Computed values

With r²SCAN, we obtain for CuRh3Zr8 (P4/mmm, no. 123) a partial DOS of Zr 4d states at E_F per eV and Zr atom of 0.59, a partial DOS of Rh 4d states at E_F per eV and Rh atom of 0.58 and a partial DOS of Cu 3d states at E_F per eV and Cu atom of 0.11. With r²SCAN+rVV10, we obtain for AsB3N2 (R32, no. 155) (ε_biax = -0.75% in the (0001) plane) a unit cell dimension a of 4.382 Å, a lattice parameter c of 28.39 Å, a theoretical density of 2.857 g/cm3, an average nearest-neighbor distance of 1.541 Å, a minimum first-shell distance around N of 1.426 Å and a maximum first-shell N–neighbour separation r_max of 1.461 Å. Calculations on the (0001) facet of HfNTiZn (P6_3mc, no. 186) with r²SCAN yield a γ_surf of 1.81 J m⁻². Calculations on Hf2MgN4Ti (P4/mmm, no. 123) with r²SCAN yield an atomic volume of 10.8 Å3/atom. Calculations on NiAs-type ScTe (P6_3/mmc, no. 194) (ε_biax = -1% in the (11-20) plane) with TPSS yield a density of states N(E) averaged over approximately E_F ± 0.2 eV of 0.805 states/eV per atom. With r²SCAN+rVV10, we obtain for AgBr6Li2Sc (R3, no. 146) a minimum Sc–Br interatomic distance of 2.64 Å, a minimum Li–Br interatomic distance of 2.66 Å and a minimum Ag–Br interatomic distance of 2.75 Å. Calculations on the I4/mmm Rb2HgO2(001)/P4_2/mnm SnO2(110) interface, lattice match 2 with r²SCAN+rVV10 yield an ideal work of separation (W_sep) of 0.450 J m⁻², a shortest interfacial contact distance of 2.82 Å and an interface dipole of -2.80 eV. With r²SCAN, we obtain for InTi2Zn (P4/mmm, no. 123) a bulk modulus of 106 GPa. With r²SCAN+rVV10, we obtain for C13H19N3S2 (P-1, no. 2) an E above hull of 178 meV/atom, a cohesive energy (E_coh) of 4.52 eV/atom and a theoretical density of 1.33 g/cm3. Calculations on BaZnSiO4 (Cm) with r²SCAN shifted to the HSE06 gap yield an energy at which direct absorption first reaches 1 per micrometre of 6.00 eV, a computed excess of the optical onset over the energy gap of 0.57 eV, an energy at which direct absorption first reaches 10 per micrometre of 6.88 eV, an α_direct at λ = 589 nm of 0.00 per μm and a theoretical maximum power conversion efficiency of a 0.5 μm thick solar cell from direct absorption of 0.0 %. Calculations on HfMo14Ta (Cmmm, no. 65) with r²SCAN yield a free-carrier plasma frequency of 6.97 eV, an RMS Fermi velocity of 7.85 ×10⁵ m/s, a bulk resistivity × electron mean free path of 8.52 ×10⁻¹⁶ Ω m², a minimum plasma frequency of 6.52 eV, an ω_p,max of 7.24 eV and a best-axis ρλ of 7.86 ×10⁻¹⁶ Ω m². With r²SCAN+rVV10, we obtain for Rb2TmYTe4 (P2/m) a n(Rb 4p) per atom summed over filled states of 6.0, a band center ε_4p − E_VBM of occupied Rb states of -11.24 eV, a n(Tm 5d) per atom summed over filled states of 1.8, a n(Y 4d) per atom summed over filled states of 1.8, a n(Te 5s) per atom summed over filled states of 1.7 and a band center ε_5s − E_VBM of occupied Te states of -10.11 eV. Calculations on CdSeTeZn (P4/nmm, no. 129) with r²SCAN yield a formation energy of -0.42 eV/atom. Calculations on the (001) facet of Al4CoCu3 (P4/mmm, no. 123) (top layer a half-occupied layer of Cu, then Al, Cu, Al and Co) with r²SCAN yield a mean in-plane tensile surface stress of 1.1 N/m. With r²SCAN, we obtain for Ca3Rh7Ga2 (R-3m) a L* (CIELAB colour) of 84, an a* value of 0.00, a CIELAB b* of 3 and a colour coordinate C* (CIELAB) of 3. With r²SCAN+rVV10, we obtain for FrKSb3 (Fmmm, no. 69) a free-carrier plasma frequency of 0.32 eV, an RMS Fermi velocity of 2.49 ×10⁵ m/s, a minimum plasma frequency of 0.16 eV, an ω_p,max of 0.49 eV and a best-axis ρλ of 604 ×10⁻¹⁶ Ω m².